First-principles data

crystal, symmetry, theory, V/N [A^3/atom]
monoclinic Hg2Cu3, C2/m, MACE-MPA-0 (machine-learned potential), 16.1